DFT results

Formula; Symmetry; Theory; Result
LaYCo3; No. 63; r²SCAN; "unit cell volume 401.4 Å³; number of formula units Z 4; volume per atom 20.07 Å³"
ZrSSe; R-3m; r²SCAN+D3(BJ); "unit-cell volume (hexagonal axes) 440.0 Å³; number of formula units Z 6"